First-principles data

rhombohedral ZnPt3O7 (R-3), temperature: 300 by Boltzmann equation in r2SCAN => orientation-averaged phonon thermal conductivity at 300 K from r²SCAN Boltzmann transport calculations 48.83 W/m-K, lowest directional κL at 300 K (r2SCAN) 7.78 W/m-K, ratio of the largest to the smallest principal lattice thermal conductivity at 300 K calculated with r2SCAN 8.9, mean fractional phonon linewidth ⟨Γ/ω⟩ at T = 300 K from r²SCAN 0.5 %, relative coherence contribution to the lattice thermal conductivity at 300 K (BTE, r2SCAN) 1.00 %